Holes in TiSnS3 [Pnma] was studied in HSE06 + spin-orbit coupling, where its Seebeck coefficient at 900 K (doping 1e+18 per cm³) equals 262 μV/K, its Seebeck coefficient at 900 K (doping 1e+19 per cm³) equals 400 μV/K, its Seebeck coefficient at 900 K (doping 1e+20 per cm³) equals 224 μV/K and its Seebeck coefficient at 900 K (doping 1e+21 per cm³) equals 65 μV/K.

Within r2SCAN, Sr2MgF6 [P2_1/c] is found to have a bulk modulus of 44 GPa.